With r2SCAN+SOC, we obtain for Mn₅GeSi₂ (Amm2) a magnetocrystalline anisotropy energy per unit volume of 0.31 MJ/m³, a magnetic anisotropy energy (MAE) of 0.040 meV per magnetic atom, an anisotropy field Ba of 0.48 T, a κ (magnetic hardness) of 0.39, a theoretical maximum energy product of 427 kJ/m³ and a spin contribution to the magnetization of 1.60 T.